Simulation summary

- HfAc₂N₂S₂ (I4/mmm), uniaxial strain ∥ [001]: +1.5%: r²SCAN V/N 20.4 A^3/atom
- CdAg₂O₄ (I4₁/a), Y_Cd: r2SCAN with HSE06 band edges (remark: further charges may be stable) unpaired-electron count n_unp at a net charge of +1 0.00, unpaired-electron count n_unp at a net charge of 0 1
- melilite-type MnBa₂Si₂O₇: r2SCAN+U DOS effective mass md* of the conduction band 0.50 mₑ, conduction band effective density of states Nc at 300 K 9e+18 cm^-3, gap to the next-higher conduction band in the same spin channel 1.13 eV, valence-band density-of-states effective mass 23 mₑ, valence band effective density of states Nv at 300 K 2.7e+21 cm^-3, valence-band separation Ev1 − Ev2 within the VBM spin channel 0.65 eV
- ZnAgCuGeS₄ (I4̄), +3.38% shear, axes [110] and [001]: HISS calculated minimum direct band gap 2.247 eV, energy relative to the unstrained structure 2.752 meV/atom, shear stress 1.304 GPa
- SnCu₂F₈ (C2/m): r²SCAN energy above hull (E_hull) 49 meV/atom, cohesive energy Ec 3.82 eV/atom, theoretical density 4.83 g cm⁻³, spin-orbit-corrected formation energy per atom -2.177 eV/atom
- ZnHg₂S₃ (Cmc2₁): r2SCAN+rVV10 V/N 23.3 A^3/atom
- InZnSr₂ (P4/mmm): r²SCAN volume-normalised absorption cross-section of a small spherical particle in water over 400–700 nm 33 μm²/μm³, volume-normalised absorption cross-section of a small spherical particle in water over 700–1350 nm 6.6 μm²/μm³
- Al₂GaTe₃ (C2/m): r2SCAN+rVV10 V/N 31.1 A^3/atom
- AgCuIn2Te4 (I-4), holes: r2SCAN + SOC (remark: The undoped crystal's own electrons and holes change the coefficient by 10 μV/K or more up to 10¹⁸ per cm³ at 600 K and up to 10¹⁹ at 900 K, and the second set's often at heavier doping and lower temperature too. Those values, of which some even have their sign reversed, hang on the gap, and on giving electrons and holes the same relaxation time. r2SCAN usually makes a gap too narrow. HSE06 gives these bands a gap of 0.75 eV) S (300 K, doping 1e+18 cm⁻³) 449 μV K⁻¹, S (300 K, doping 1e+19 cm⁻³) 257 μV K⁻¹, S (300 K, doping 1e+20 cm⁻³) 98 μV K⁻¹, S (300 K, doping 1e+21 cm⁻³) 33 μV K⁻¹
- Ga₄Rh₅Ta (P4/mmm): r²SCAN total DOS at the Fermi energy calculated with SOC 0.33 per eV per atom
- Cd₂GeAs₄ (Pnma), at T = 600 K: r²SCAN phonon frequency at 50% of cumulative κ_lat (grain size 100 nm) 30 cm⁻¹, phonon frequency at 90% of cumulative κ_lat (grain size 100 nm) 83 cm⁻¹
- BiCsGeS₄ (P2₁/c): r2SCAN+rVV10 bulk modulus B 21 GPa